DFT results

* GeN (space group Pnnm): HSE06 hybrid DFT (remark: doubtful: the cell may not be fully relaxed) volume of the conventional unit cell 116.3 Å³, number of formula units Z 4
* Cd2HgS3 (space group Cmc2_1): Stillinger-Weber (force field) volume of the conventional unit cell (Z = 4) 598.4 Å³
* Hf2PdC (space group Cmcm): BEEF-vdW volume of the conventional unit cell (Z = 4) 251.4 Å³, volume per atom 15.71 Å³
* high-temperature clinoenstatite (magnesium metasilicate): DFT (PBE) volume of the conventional unit cell (Z = 8) 445.4 Å³
* Gd3Ru2In4 (space group P-6): r2SCAN meta-GGA volume of the conventional unit cell (Z = 1) 205.5 Å³, volume per atom 22.83 Å³
* Rb2Cu2SnTe4 (space group Fmm2): r2SCAN+rVV10 volume of the conventional unit cell (Z = 4) 1101 Å³
* RuRh2Al4 (space group Cmmm): rev-vdW-DF2 volume of the conventional unit cell 207.4 Å³, number of atoms in the cell 14
* CsRbNaYCl6 (space group F-43m): DFT (PBEsol) volume of the conventional unit cell (Z = 4) 1196 Å³
* Li5Sc4TiRh4TlSn5 (space group I-4): r2SCAN meta-GGA volume of the conventional unit cell (40 atoms) 686.0 Å³
* SrCuZn2Ga (space group Imm2): HSE06 hybrid DFT volume of the conventional unit cell (10 atoms) 202.2 Å³
* KPt4O8 (space group C2/m): HSE06 hybrid DFT volume of the conventional unit cell 438.9 Å³, number of atoms in the cell 26
* K3TaS4 (space group P-43m): DFT (PBEsol) volume of the conventional unit cell 454.1 Å³, number of atoms in the cell 8
* MgZnO2 (space group C2/m): DFT-LDA volume of the conventional unit cell 147.6 Å³, number of atoms in the cell 16
* MgCdHgZnS4 (space group I-4): HSEsol volume of the conventional unit cell (16 atoms) 362.7 Å³
* Ca2AsCl (space group R-3m): HSEsol volume of the conventional unit cell (hexagonal axes, 12 atoms) 312.0 Å³
* PtAg3 (space group Pmmm): DFT-LDA volume of the conventional unit cell 62.75 Å³, number of atoms in the cell 4, volume per atom 15.69 Å³
* TiSn2O6 (space group C2): MACE-MPA-0 (machine-learned potential) volume of the conventional unit cell 237.7 Å³, number of atoms in the cell 18, volume per atom 13.20 Å³
* Sc4Ag2ZnSn2 (space group P-3m1): r2SCAN meta-GGA volume of the conventional unit cell 189.5 Å³, number of atoms in the cell 9
* ScZr2NbC4 (space group P2/m): r2SCAN meta-GGA volume of the conventional unit cell (Z = 1) 99.20 Å³
* UIrSi (space group Pnma): r2SCAN meta-GGA volume of the conventional unit cell (12 atoms) 217.4 Å³, volume per atom 18.12 Å³
* Zn3HgS4 (space group P6_3mc): Stillinger-Weber (force field) volume of the conventional unit cell 337.2 Å³, number of formula units Z 2, volume per atom 21.07 Å³
* ZrS3 (space group P21/m): PET-OMat-S+D3(BJ) (machine-learned potential) volume of the conventional unit cell 161.1 Å³, number of formula units Z 2
* KNa4Sb4 (space group Immm): r2SCAN+rVV10 volume of the conventional unit cell 489.6 Å³, number of atoms in the cell 18
* cerium vanadate (space group I4_1/amd): r2SCAN meta-GGA volume of the conventional unit cell (Z = 4) 346.8 Å³
* Ti5Cu2Ni (space group I4/mmm): MACE-MPA-0 (machine-learned potential) volume of the conventional unit cell 233.3 Å³, number of formula units Z 2
* BiN (space group Fm-3m): r2SCAN meta-GGA volume of the conventional unit cell (Z = 4) 133.4 Å³, volume per atom 16.68 Å³
* K2CdSnO4 (space group I-4): r2SCAN meta-GGA volume of the conventional unit cell (16 atoms) 288.3 Å³
* Zr3TaMo8 (space group R3m): SevenNet-0 (machine-learned potential) volume of the conventional unit cell (hexagonal axes) 654.8 Å³, number of atoms in the cell 36
* Ru5Co (space group Cmmm): DFT (PBEsol) volume of the conventional unit cell 154.0 Å³, number of atoms in the cell 12
* cubic rubidium borohydride (space group F-43m): LAK volume of the conventional unit cell (24 atoms) 325.4 Å³, volume per atom 13.56 Å³
* Cr6SnSi (space group P3): r2SCAN meta-GGA volume of the conventional unit cell 296.7 Å³, number of formula units Z 3
* Rb2AgPu3O12 (space group R-3m): r2SCAN+U volume of the conventional unit cell (hexagonal axes) 935.8 Å³, number of formula units Z 3